Calculated properties

## SnCsAs in P63mc
DFT (r2SCAN) results
density: 4.99 g/cm³
energy above competing phases: 18 meV/atom
cohesive energy: 2.73 eV/atom

## PdAgK2F5 in P4/mmm
r²SCAN+rVV10 results
density: 4.05 g/cm³
energy above competing phases: 87 meV/atom
cohesive energy: 3.60 eV/atom

## CuCsO in Cmcm
r²SCAN+rVV10 results
density: 4.67 g/cm³
energy above competing phases: -48 meV/atom
cohesive energy: 3.68 eV/atom

## Mn4Li7N8 in P3m1
DFT (r2SCAN) results
density: 3.94 g/cm³
energy above competing phases: 43 meV/atom
cohesive energy: 3.85 eV/atom
states at Fermi level: 0.27 per eV per atom

## Rb2Nb3Re3Te6 in P-6
DFT (r2SCAN) results
density: 7.24 g/cm³
energy above competing phases: 36 meV/atom
cohesive energy: 4.64 eV/atom

## SnLi2Se3 in Cc
DFT (r2SCAN) results
density: 3.97 g/cm³
energy above competing phases: -14 meV/atom
cohesive energy: 3.29 eV/atom
expt.: SnLi2Se3 (monoclinic): density = 4.078 g/cm³ (single crystal, calculated from X-ray cell)

## TaSr3NaAs4 in R3m
DFT (PBE) results
density: 4.72 g/cm³
energy above competing phases: 111 meV/atom
cohesive energy: 3.67 eV/atom

## AuPd2Li3 in P-3m1
DFT (r2SCAN) results
density: 8.30 g/cm³
energy above competing phases: 76 meV/atom
cohesive energy: 3.12 eV/atom
states at Fermi level: 0.25 per eV per atom

## Na3As-type trisodium phosphide
r²SCAN+rVV10 results
density: 1.83 g/cm³
energy above competing phases: -176 meV/atom
cohesive energy: 2.22 eV/atom
expt.: density = 1.74 g/cm³ (hexagonal, calculated density)

## BiRbO2 in C2/c
DFT (r2SCAN) results
density: 6.34 g/cm³
cohesive energy: 3.64 eV/atom

## SnBa2Te4 in Fd-3m
DFT (r2SCAN) results
density: 4.82 g/cm³
cohesive energy: 3.45 eV/atom
states at Fermi level: 0.09 per eV per atom

## TaI4Br in P4/n
r²SCAN+D4 results
density: 5.09 g/cm³
energy above competing phases: 49 meV/atom

## TbK2CsCl6 in R3
DFT (PBEsol) results
density: 2.88 g/cm³

## GaCaSi in P-6m2
DFT (PBEsol) results
density: 3.67 g/cm³
states at Fermi level: 0.30 per eV per atom

## Bi2CuO4 in P4/ncc
r²SCAN+rVV10 results
density: 8.79 g/cm³
energy above competing phases: -29 meV/atom
cohesive energy: 4.16 eV/atom
expt.: density = 8.56 g/cm³

## InSr2RbBr6 in Pmn21
r²SCAN+rVV10 results
density: 3.93 g/cm³
energy above competing phases: 53 meV/atom
cohesive energy: 3.60 eV/atom